{"compound": "YNi2Ge2", "space_group": "I4/mmm, no. 139", "method": "r2SCAN+U", "bulk elastic modulus [GPa]": 129}
{"compound": "Te2AsPI2", "space_group": "Pm, no. 6", "method": "DFT-LDA", "highest Gamma-point phonon wavenumber of the calculated cell [cm-1]": 285.3, "ΔE_mix vs. P3m1 TeAsI and P3m1 TePI [meV per atom]": 2.567}
{"compound": "Cu2InAlSe4", "space_group": "I-4", "system": "Sn on In's site", "method": "r2SCAN with HSE06 band edges", "(+1/0) thermodynamic transition level above the valence band edge [eV]": 1.08, "(+1/0) thermodynamic transition level below the conduction band edge [eV]": 0.39, "(0/-1) thermodynamic transition level above the valence band edge [eV]": 1.46, "(0/-1) thermodynamic transition level below the conduction band edge [eV]": 0.00}
{"compound": "TiMn2AlC2", "space_group": "P63/mmc, no. 194", "method": "DFT (r2SCAN)", "CIE 1976 lightness": 78, "a*": -3, "yellowness (b*)": 5, "CIE 1976 a,b chroma": 6}